Calculated properties

Within r²SCAN+rVV10, NiHo5Sb2 (No. 62) is found to have a site moments without 4f moments (Ni) of 0.11 μB. a Cu2GeTe3(101) (Imm2) contact to In2Si2O7(010) (C2/m) was studied in r²SCAN+rVV10 with HSE06 band edges (remark: this method failed a lab check: a barrier's change between two metals on one substrate), where its electron barrier equals 1.51 eV and its hole barrier equals 3.27 eV. Within DFT-r2SCAN, CrAgF7 (No. 62) is found to have a largest spin moment within a sphere of 0.80 μB and a best other order less best altermagnet of -5.0 meV per magnetic atom. Within DFT-r2SCAN, Y4LaBaO8 (No. 11) is found to have a bulk modulus of 126 GPa.